First-principles data

formula  symmetry  functional  result
B2 TiPt  Pm-3m  r2SCAN  unit-cell volume 31.64 Å³; number of atoms in the cell 2
PdPtSiGe  Pmc21  PBEsol  unit-cell volume 122.9 Å³; number of atoms in the cell 8
Y₈HfN₈F₂  R3m  r2SCAN+rVV10  unit-cell volume (hexagonal axes) 797.4 Å³; number of atoms in the cell 57
ordered Cs₀.₇₅K₀.₂₅H  Pm-3m  PET-OMAD-S (machine-learned potential)  unit-cell volume (8 atoms) 230.1 Å³